First-principles data

- Sc₄CaO₆ [#63]: r²SCAN unit cell volume (Z = 4) 510.4 Å³, volume per atom 11.60 Å³
- Ga₂InPdLa [#22]: HSE06 unit cell volume (Z = 4) 422.4 Å³
- MoHf₂C₂N [#44]: PBEsol unit cell volume (Z = 2) 135.8 Å³, volume per atom 11.31 Å³
- Mo₄S₃Te₅ [#8]: r2SCAN+rVV10 unit cell volume 545.3 Å³, number of formula units Z 2
- Cs₂SCl₄Br₂ [#139]: HSE06 unit cell volume 596.3 Å³, number of atoms in the cell 18, volume per atom 33.13 Å³
- Cu₂C₃Se₂ [#164]: r²SCAN unit cell volume 239.0 Å³, number of atoms in the cell 14, volume per atom 17.07 Å³
- SrBa₅SO₅ [#8]: PBEsol unit cell volume (24 atoms) 523.6 Å³
- TaTiN2 [P321]: r²SCAN unit cell volume 131.0 Å³, number of atoms in the cell 12, volume per atom 10.92 Å³
- ScBaGeF [#129]: SevenNet-0 (machine-learned potential) unit cell volume 201.3 Å³, number of atoms in the cell 8
- Bi₈Mg₉ [#166]: r2SCAN+rVV10 unit cell volume (hexagonal axes, 51 atoms) 1445 Å³
- Na12Si3N8 [C2]: r²SCAN unit cell volume 638.5 Å³, number of atoms in the cell 46
- AlGaO₃ [#148]: RPBE unit cell volume (hexagonal axes) 288.9 Å³, number of atoms in the cell 30